Q: What does DFT (r2SCAN) give for TmPd2Si in Pnma?
A: The stiffness coefficient c11 is 197 GPa, the stiffness coefficient c12 is 117 GPa, the stiffness coefficient c13 is 109 GPa, the stiffness coefficient c22 is 252 GPa, the stiffness coefficient c23 is 95.6 GPa and the stiffness coefficient c33 is 201 GPa.

Task: estimate the DFT (r2SCAN) result for Zn2MoO4(SeO3) in P21.
Answer: stiffness coefficient c46 0.5 GPa